compound, space group, method, unit-cell volume [Å³], number of atoms in the cell
Ag1 Al3 Cu3, No. 107, MACE-MPA-0 (machine-learned potential), 198.6, 14